Within r²SCAN+rVV10, As<sub>4</sub>Se<sub>5</sub>Te (space group P-1, #2) is found to have a conventional cell volume of 538.6 Å³ and a number of formula units Z of 2.

Within DFT-PBE, CuZr (space group Cm, #8) is found to have a unit cell volume (16 atoms) of 282.7 Å³ and a volume per atom of 17.67 Å³.

NaLiCr2S4 (space group Imma) was studied in DFT-PBE, where its cell volume V equals 539.8 Å³ and its number of atoms in the cell equals 32.

zinc-blende indium antimonide (space group F-43m, #216) was studied in WC, where its cell volume V equals 274.2 Å³ and its number of formula units Z equals 4.

Within DFT-r2SCAN, TaIrSi (space group P-62m) is found to have a unit cell volume (9 atoms) of 132.7 Å³.

Within DFT-r2SCAN, PbFCl-type strontium chlorofluoride is found to have a cell volume V (Z = 2) of 118.7 Å³.

RbS<sub>5</sub>SbY<sub>2</sub> (space group Cmc2<sub>1</sub>, #36) was studied in r²SCAN+rVV10, where its cell volume (36 atoms) equals 931.3 Å³.

AgBaP (space group I4<sub>1</sub>md, #109) was studied in r²SCAN+rVV10, where its volume of the unit cell (12 atoms) equals 308.0 Å³ and its volume per atom equals 25.67 Å³.

Within PET-MAD-S 1.6 (machine-learned potential), HfO<sub>9</sub>Pb<sub>3</sub>Ti<sub>2</sub> (space group Cmmm, #65) is found to have a unit cell volume of 386.8 Å³ and a number of atoms in the cell of 30.

Within GFN1-xTB (tight binding), C<sub>4</sub>Si<sub>5</sub>Sn (space group P1, #1) is found to have a conventional cell volume of 134.7 Å³, a number of formula units Z of 1 and a volume per atom of 13.47 Å³.

Within MACE-MPA-0+D3(BJ) (machine-learned potential), Al<sub>5</sub>InN<sub>6</sub> (space group P3m1, #156) is found to have a volume of the unit cell (12 atoms) of 134.4 Å³.

Br<sub>7</sub>Cs<sub>3</sub>Ru (space group P4/mbm, #127) was studied in r²SCAN+rVV10, where its unit-cell volume equals 798.6 Å³, its number of formula units Z equals 2 and its volume per atom equals 36.30 Å³.

Cu3Zn4Ga (space group P-6m2) was studied in DFT-r2SCAN, where its conventional cell volume (Z = 1) equals 104.1 Å³.

Within r²SCAN+rVV10, RbSbZn (space group P6<sub>3</sub>/mmc, #194) is found to have a unit cell volume of 197.1 Å³ and a number of formula units Z of 2.

potassium ferrate(V) (space group P2<sub>1</sub>/m, #11) was studied in DFT-r2SCAN, where its unit cell volume (Z = 2) equals 283.5 Å³.

Within MACE-MPA-0 (machine-learned potential), Ti2TaNbN4 (space group I4/mmm) is found to have a cell volume V of 163.7 Å³, a number of formula units Z of 2 and a volume per atom of 10.23 Å³.

Within DFT-r2SCAN, B<sub>2</sub>GaInO<sub>6</sub> (space group R-3, #148) is found to have a unit-cell volume (hexagonal axes) of 284.7 Å³ and a number of formula units Z of 3.

CuMgZn (space group Imma, #74) was studied in DFT-r2SCAN, where its volume of the unit cell (12 atoms) equals 178.2 Å³.

Within rev-vdW-DF2, Li2CdGeS4 (space group Pmn21) is found to have a cell volume V of 340.2 Å³ and a number of formula units Z of 2.

AlBiBrS<sub>4</sub>Sb (space group Cm, #8) was studied in r²SCAN+D3(BJ), where its conventional cell volume equals 375.0 Å³ and its number of atoms in the cell equals 16.

Within DFT (LDA), GeSc2Te4 (space group I-4m2) is found to have a cell volume of 383.7 Å³ and a number of atoms in the cell of 14.

Within DFT-r2SCAN, Sc3CuGa2 (space group P4/mmm) is found to have a volume of the conventional unit cell (6 atoms) of 108.7 Å³.

Within DFT-r2SCAN, Co3Cu (space group R-3m) is found to have a unit-cell volume (hexagonal axes) of 263.0 Å³, a number of formula units Z of 6 and a volume per atom of 10.96 Å³.

Within DFT-PBEsol, MnCo2Ni (space group I-4m2) is found to have a cell volume V (8 atoms) of 82.40 Å³.

Within DFT-r2SCAN, Mg2HgZnS4 (space group I-42m) is found to have a unit cell volume of 360.7 Å³ and a number of atoms in the cell of 16.

Al<sub>2</sub>In<sub>3</sub>N<sub>2</sub>P<sub>3</sub> (space group R3m, #160) was studied in DFT-HSE06, where its unit-cell volume (hexagonal axes) equals 575.5 Å³ and its number of atoms in the cell equals 30.

LaDyO2Cl2 (space group P4/nmm) was studied in r²SCAN+rVV10, where its conventional cell volume (12 atoms) equals 214.7 Å³.

Sr2CaCl6 (space group C2/m) was studied in DFT-PBEsol, where its unit cell volume equals 490.1 Å³, its number of atoms in the cell equals 18 and its volume per atom equals 27.23 Å³.

Cu<sub>2</sub>ScV (space group P4/mmm, #123) was studied in SevenNet-l3i5 (machine-learned potential), where its conventional cell volume equals 61.50 Å³, its number of formula units Z equals 1 and its volume per atom equals 15.38 Å³.

Within HSE12s, Ga<sub>4</sub>InMgO<sub>8</sub> (space group F-43m, #216) is found to have a unit cell volume (56 atoms) of 612.8 Å³.

As<sub>4</sub>GeHgMgSi (space group I-4, #82) was studied in DFT-PBEsol, where its conventional cell volume equals 386.5 Å³, its number of atoms in the cell equals 16 and its volume per atom equals 24.16 Å³.

BiAsTe3 (space group P21/m) was studied in r²SCAN+rVV10, where its conventional cell volume (10 atoms) equals 328.4 Å³ and its volume per atom equals 32.84 Å³.